Simulation summary

CdHgTe2 (P-4m2) was studied in Stillinger-Weber (force field), where its unit cell volume equals 135.4 Å³ and its number of formula units Z equals 1.